Simulation summary

Formula, Symmetry, System, Theory, Remark, Result
monoclinic LaAs2P, Pm, hole-type charge carriers, r2SCAN+SOC, "The undoped crystal's own electrons and holes change the coefficient by 10 μV/K or more up to 10¹⁹ per cm³ at 300 K, up to 10²⁰ at 600 K and up to 10²¹ at 900 K, and the second set's often at heavier doping and lower temperature too. Those values, of which some even have their sign reversed, hang on the overlap, and on giving electrons and holes the same relaxation time. r2SCAN can close a real gap. HSE06 gives these bands no gap", highest power factor normalised by the relaxation time at 300 K 33 ×10¹⁰ W/(m K² s); highest power factor normalised by the relaxation time at 600 K 73 ×10¹⁰ W/(m K² s); highest power factor normalised by the relaxation time at 900 K 89 ×10¹⁰ W/(m K² s)
triclinic Na3MgHP2O8, P-1, hole-type charge carriers, r2SCAN+SOC, -, highest power factor normalised by the relaxation time at 300 K 15 ×10¹⁰ W/(m K² s); highest power factor normalised by the relaxation time at 600 K 26 ×10¹⁰ W/(m K² s); highest power factor normalised by the relaxation time at 900 K 30 ×10¹⁰ W/(m K² s)
hexagonal NaNbS2, P63/mmc, hole-type charge carriers, r2SCAN+SOC, "The undoped crystal's own electrons and holes change the coefficient by 10 μV/K or more up to 10¹⁹ per cm³ at 900 K, and the second set's often at heavier doping and lower temperature too. Those values hang on the gap, and on giving electrons and holes the same relaxation time. r2SCAN usually makes a gap too narrow. HSE06 gives these bands a gap of 1.12 eV", highest power factor normalised by the relaxation time at 600 K 20 ×10¹⁰ W/(m K² s); highest power factor normalised by the relaxation time at 900 K 36 ×10¹⁰ W/(m K² s)
monoclinic RuPS, P21/c, hole-type charge carriers, HSE06+SOC, -, maximum power factor per unit relaxation time (PF/τ) for Seebeck magnitudes ≥ 100 μV/K at 300 K 8.8 ×10¹⁰ W/(m K² s)
triclinic MgAl2Si6O16, P1, electrons in the conduction band, r2SCAN+SOC, -, highest power factor normalised by the relaxation time at 300 K 3.0 ×10¹⁰ W/(m K² s); highest power factor normalised by the relaxation time at 600 K 8.4 ×10¹⁰ W/(m K² s); highest power factor normalised by the relaxation time at 900 K 15 ×10¹⁰ W/(m K² s)
triclinic P2S7, P-1, electrons in the conduction band, r2SCAN+SOC, -, highest power factor normalised by the relaxation time at 300 K 5.4 ×10¹⁰ W/(m K² s); highest power factor normalised by the relaxation time at 600 K 14 ×10¹⁰ W/(m K² s); highest power factor normalised by the relaxation time at 900 K 20 ×10¹⁰ W/(m K² s)
rhombohedral BaAl2Sb2O7, R32, electrons in the conduction band, r2SCAN+SOC, -, highest power factor normalised by the relaxation time at 300 K 15 ×10¹⁰ W/(m K² s); highest power factor normalised by the relaxation time at 600 K 28 ×10¹⁰ W/(m K² s); highest power factor normalised by the relaxation time at 900 K 39 ×10¹⁰ W/(m K² s)
orthorhombic CuScZrSe4, Imma, hole-type charge carriers, HSE06+SOC, -, highest power factor normalised by the relaxation time at 300 K 4.7 ×10¹⁰ W/(m K² s); highest power factor normalised by the relaxation time at 600 K 15 ×10¹⁰ W/(m K² s); highest power factor normalised by the relaxation time at 900 K 32 ×10¹⁰ W/(m K² s)
monoclinic MgGe2O5, C2/c, electrons in the conduction band, r2SCAN+SOC, -, highest power factor normalised by the relaxation time at 300 K 2.3 ×10¹⁰ W/(m K² s); highest power factor normalised by the relaxation time at 600 K 6.5 ×10¹⁰ W/(m K² s); highest power factor normalised by the relaxation time at 900 K 12 ×10¹⁰ W/(m K² s)
tetragonal Li2PdF6, P42/mnm, hole-type charge carriers, r2SCAN+SOC, "The holes are so heavy that they may hop rather than move in bands, which the calculation assumes", highest power factor normalised by the relaxation time at 300 K 10 ×10¹⁰ W/(m K² s); highest power factor normalised by the relaxation time at 600 K 9.0 ×10¹⁰ W/(m K² s); highest power factor normalised by the relaxation time at 900 K 7.5 ×10¹⁰ W/(m K² s)
scheelite-type calcium tungstate, -, electrons in the conduction band, HSE06+SOC, -, highest power factor normalised by the relaxation time at 300 K 7.8 ×10¹⁰ W/(m K² s); highest power factor normalised by the relaxation time at 600 K 16 ×10¹⁰ W/(m K² s); highest power factor normalised by the relaxation time at 900 K 19 ×10¹⁰ W/(m K² s)
chalcopyrite In0.5Al0.5As, -, electrons in the conduction band, r2SCAN+SOC, -, maximum power factor per unit relaxation time (PF/τ) for Seebeck magnitudes ≥ 100 μV/K at 300 K 1.2 ×10¹⁰ W/(m K² s)
tetragonal ordered In0.5Al0.5Sb, P-4m2, hole-type charge carriers, r2SCAN+SOC, "The undoped crystal's own electrons and holes change the coefficient by 10 μV/K or more up to 10¹⁸ per cm³ at 900 K, and the second set's often at heavier doping and lower temperature too. Those values hang on the gap, and on giving electrons and holes the same relaxation time. r2SCAN usually makes a gap too narrow. HSE06 gives these bands a gap of 1.02 eV", maximum power factor per unit relaxation time (PF/τ) for Seebeck magnitudes ≥ 100 μV/K at 300 K 4.8 ×10¹⁰ W/(m K² s); maximum power factor per unit relaxation time (PF/τ) for Seebeck magnitudes ≥ 100 μV/K at 900 K 32 ×10¹⁰ W/(m K² s)
triclinic strontium pyrovanadate, -, hole-type charge carriers, HSE06+SOC, "The holes are so heavy that they may hop rather than move in bands, which the calculation assumes", highest power factor normalised by the relaxation time at 300 K 2.1 ×10¹⁰ W/(m K² s)
monoclinic InGa2AlO6, C2/c, electrons in the conduction band, r2SCAN+SOC, -, highest power factor normalised by the relaxation time at 300 K 2.2 ×10¹⁰ W/(m K² s); highest power factor normalised by the relaxation time at 600 K 6.1 ×10¹⁰ W/(m K² s); highest power factor normalised by the relaxation time at 900 K 11 ×10¹⁰ W/(m K² s)
monoclinic ZnSiP, C2/m, electrons in the conduction band, HSE06+SOC, -, highest power factor normalised by the relaxation time at 300 K 17 ×10¹⁰ W/(m K² s); highest power factor normalised by the relaxation time at 600 K 51 ×10¹⁰ W/(m K² s); highest power factor normalised by the relaxation time at 900 K 89 ×10¹⁰ W/(m K² s)
BaSr3Sb2O, I4mm, electrons, HSE06+SOC, -, highest power factor normalised by the relaxation time at 300 K 2.6 ×10¹⁰ W/(m K² s); highest power factor normalised by the relaxation time at 600 K 6.9 ×10¹⁰ W/(m K² s); highest power factor normalised by the relaxation time at 900 K 12 ×10¹⁰ W/(m K² s)
hexagonal YbCdSn, P-62m, electrons in the conduction band, r2SCAN+SOC, "The undoped crystal's own electrons and holes change the coefficient by 10 μV/K or more up to 10²⁰ per cm³ at 300 K, up to 10²¹ at 600 K and up to 10²¹ at 900 K, and the second set's often at heavier doping and lower temperature too. Those values hang on the overlap, and on giving electrons and holes the same relaxation time. r2SCAN can close a real gap", highest power factor normalised by the relaxation time at 300 K 58 ×10¹⁰ W/(m K² s); highest power factor normalised by the relaxation time at 600 K 96 ×10¹⁰ W/(m K² s); highest power factor normalised by the relaxation time at 900 K 97 ×10¹⁰ W/(m K² s)
orthorhombic BaCaZnTe3, Cmcm, hole-type charge carriers, r2SCAN+SOC, -, highest power factor normalised by the relaxation time at 300 K 4.9 ×10¹⁰ W/(m K² s); highest power factor normalised by the relaxation time at 600 K 14 ×10¹⁰ W/(m K² s); highest power factor normalised by the relaxation time at 900 K 24 ×10¹⁰ W/(m K² s)
tetragonal Ti3Ni4Bi2Sb2, I-42m, electrons in the conduction band, r2SCAN+SOC, "The undoped crystal's own electrons and holes change the coefficient by 10 μV/K or more up to 10¹⁹ per cm³ at 600 K and up to 10²⁰ at 900 K, and the second set's often at heavier doping and lower temperature too. Those values hang on the gap, and on giving electrons and holes the same relaxation time. HSE06 gives these bands a gap of 0.63 eV", highest power factor normalised by the relaxation time at 300 K 13 ×10¹⁰ W/(m K² s); highest power factor normalised by the relaxation time at 600 K 39 ×10¹⁰ W/(m K² s); highest power factor normalised by the relaxation time at 900 K 57 ×10¹⁰ W/(m K² s)
triclinic Ca5Ge3O11, P-1, hole-type charge carriers, HSE06+SOC, -, highest power factor normalised by the relaxation time at 300 K 5.6 ×10¹⁰ W/(m K² s); highest power factor normalised by the relaxation time at 600 K 6.6 ×10¹⁰ W/(m K² s); highest power factor normalised by the relaxation time at 900 K 7.8 ×10¹⁰ W/(m K² s)
monoclinic BaPt4As6, C2/c, hole-type charge carriers, HSE06+SOC, -, highest power factor normalised by the relaxation time at 300 K 13 ×10¹⁰ W/(m K² s); highest power factor normalised by the relaxation time at 600 K 31 ×10¹⁰ W/(m K² s); highest power factor normalised by the relaxation time at 900 K 43 ×10¹⁰ W/(m K² s)
Ba2Ti7O16, R-3, holes, HSE06+SOC, -, highest power factor normalised by the relaxation time at 300 K 26 ×10¹⁰ W/(m K² s); highest power factor normalised by the relaxation time at 600 K 31 ×10¹⁰ W/(m K² s); highest power factor normalised by the relaxation time at 900 K 32 ×10¹⁰ W/(m K² s)
MgCdGe2As4, I-4, electrons, r2SCAN+SOC, -, maximum power factor per unit relaxation time (PF/τ) for Seebeck magnitudes ≥ 100 μV/K at 300 K 0.99 ×10¹⁰ W/(m K² s)
monoclinic Ca2VN3, C2/c, hole-type charge carriers, r2SCAN+SOC, -, highest power factor normalised by the relaxation time at 300 K 15 ×10¹⁰ W/(m K² s); highest power factor normalised by the relaxation time at 600 K 24 ×10¹⁰ W/(m K² s); highest power factor normalised by the relaxation time at 900 K 29 ×10¹⁰ W/(m K² s)
tetragonal Zr2Pt2InSb, I-42d, electrons in the conduction band, HSE06+SOC, -, highest power factor normalised by the relaxation time at 300 K 13 ×10¹⁰ W/(m K² s); highest power factor normalised by the relaxation time at 600 K 30 ×10¹⁰ W/(m K² s); highest power factor normalised by the relaxation time at 900 K 49 ×10¹⁰ W/(m K² s)
monoclinic Sr6SeS5, C2/m, hole-type charge carriers, HSE06+SOC, -, maximum power factor per unit relaxation time (PF/τ) for Seebeck magnitudes ≥ 100 μV/K at 300 K 7.0 ×10¹⁰ W/(m K² s)
monoclinic samarium metaborate (SmB3O6), C2/c, hole-type charge carriers, r2SCAN+SOC, -, highest power factor normalised by the relaxation time at 300 K 12 ×10¹⁰ W/(m K² s); highest power factor normalised by the relaxation time at 600 K 26 ×10¹⁰ W/(m K² s); highest power factor normalised by the relaxation time at 900 K 34 ×10¹⁰ W/(m K² s)
triclinic BiCuMo2O8, P1, hole-type charge carriers, r2SCAN+SOC, "The undoped crystal's own electrons and holes change the coefficient by 10 μV/K or more up to 10¹⁸ per cm³ at 600 K and up to 10²⁰ at 900 K, and the second set's often at heavier doping and lower temperature too. Those values, of which some even have their sign reversed, hang on the gap, and on giving electrons and holes the same relaxation time. r2SCAN usually makes a gap too narrow. HSE06 gives these bands a gap of 1.65 eV; The holes are so heavy that they may hop rather than move in bands, which the calculation assumes", highest power factor normalised by the relaxation time at 300 K 9.6 ×10¹⁰ W/(m K² s); highest power factor normalised by the relaxation time at 600 K 11 ×10¹⁰ W/(m K² s); highest power factor normalised by the relaxation time at 900 K 10 ×10¹⁰ W/(m K² s)
orthorhombic calcium titanate (CaTiO3), Cmcm, hole-type charge carriers, HSE06+SOC, -, highest power factor normalised by the relaxation time at 300 K 11 ×10¹⁰ W/(m K² s); highest power factor normalised by the relaxation time at 600 K 28 ×10¹⁰ W/(m K² s); highest power factor normalised by the relaxation time at 900 K 46 ×10¹⁰ W/(m K² s)
rhombohedral BaSr(SeO3)2, R-3, hole-type charge carriers, HSE06+SOC, -, highest power factor normalised by the relaxation time at 300 K 8.0 ×10¹⁰ W/(m K² s); highest power factor normalised by the relaxation time at 600 K 17 ×10¹⁰ W/(m K² s); highest power factor normalised by the relaxation time at 900 K 21 ×10¹⁰ W/(m K² s)
orthorhombic strontium peroxide (SrO2), Pnma, electrons in the conduction band, HSE06+SOC, -, maximum power factor per unit relaxation time (PF/τ) for Seebeck magnitudes ≥ 100 μV/K at 300 K 14 ×10¹⁰ W/(m K² s)